calcium zinc tungsten nitride CaZn2WN4 [Pmn2_1, No. 31] by r²SCAN shifted to the HSE06 gap => energy at which direct absorption first reaches 1 per micrometre 4.00 eV, calculated onset energy in excess of the band gap Eg 0.53 eV, energy at which direct absorption first reaches 10 per micrometre 4.07 eV, direct optical absorption coefficient α at λ = 589 nm 0.00 per μm, limiting efficiency of a 0.5-micrometre-thick solar cell based on the direct absorption spectrum 0.0 %
PrKSeS [R3m, No. 160] by r²SCAN+rVV10 shifted to the HSE06 gap (remark: 4f levels left out) => energy at which direct absorption first reaches 1 per micrometre 3.35 eV, calculated onset energy in excess of the band gap Eg 0.56 eV, energy at which direct absorption first reaches 10 per micrometre 3.48 eV, direct optical absorption coefficient α at λ = 589 nm 0.00 per μm, limiting efficiency of a 0.5-micrometre-thick solar cell based on the direct absorption spectrum 1.6 %
PO2 [P2_1/m, No. 11] by r²SCAN+rVV10 shifted to the HSE06 gap => energy at which direct absorption first reaches 1 per micrometre 6.24 eV, calculated onset energy in excess of the band gap Eg 0.07 eV, energy at which direct absorption first reaches 10 per micrometre 6.45 eV, direct optical absorption coefficient α at λ = 589 nm 0.00 per μm, limiting efficiency of a 0.5-micrometre-thick solar cell based on the direct absorption spectrum 0.0 %
orthorhombic strontium cerium oxide by r²SCAN shifted to the HSE06 gap => energy at which direct absorption first reaches 1 per micrometre 4.43 eV, calculated onset energy in excess of the band gap Eg 0.21 eV, energy at which direct absorption first reaches 10 per micrometre 4.62 eV, direct optical absorption coefficient α at λ = 589 nm 0.00 per μm, limiting efficiency of a 0.5-micrometre-thick solar cell based on the direct absorption spectrum 0.0 %
BiGaO3 [Pnma] by r²SCAN shifted to the HSE06 gap with spin–orbit coupling => energy at which direct absorption first reaches 1 per micrometre 3.61 eV, calculated onset energy in excess of the band gap Eg 0.33 eV, energy at which direct absorption first reaches 10 per micrometre 3.66 eV, direct optical absorption coefficient α at λ = 589 nm 0.00 per μm, limiting efficiency of a 0.5-micrometre-thick solar cell based on the direct absorption spectrum 0.8 %
cesium rubidium iron bromide CsRbFeBr4 [P-1, No. 2] by r²SCAN+U+rVV10 shifted to the HSE06 gap => energy at which direct absorption first reaches 1 per micrometre 3.80 eV, calculated onset energy in excess of the band gap Eg 0.23 eV, energy at which direct absorption first reaches 10 per micrometre 4.89 eV, direct optical absorption coefficient α at λ = 589 nm 0.00 per μm, limiting efficiency of a 0.5-micrometre-thick solar cell based on the direct absorption spectrum 0.3 %
sodium manganese chromium oxide Na2MnCr2O6 [C2/m, No. 12] by r²SCAN+U shifted to the HSE06 gap => energy at which direct absorption first reaches 1 per micrometre 3.43 eV, calculated onset energy in excess of the band gap Eg 0.12 eV, energy at which direct absorption first reaches 10 per micrometre 3.56 eV, direct optical absorption coefficient α at λ = 589 nm 0.00 per μm, limiting efficiency of a 0.5-micrometre-thick solar cell based on the direct absorption spectrum 1.5 %
BN2H7 [Pbcn] by r²SCAN+rVV10 shifted to the HSE06 gap => energy at which direct absorption first reaches 1 per micrometre 7.73 eV, calculated onset energy in excess of the band gap Eg 0.44 eV, energy at which direct absorption first reaches 10 per micrometre 8.14 eV, direct optical absorption coefficient α at λ = 589 nm 0.00 per μm, limiting efficiency of a 0.5-micrometre-thick solar cell based on the direct absorption spectrum 0.0 %